According to revPBE, Zr2CSi in R-3m has a volume of the conventional unit cell (hexagonal axes) of 196.8 Å³ and a number of formula units Z of 3.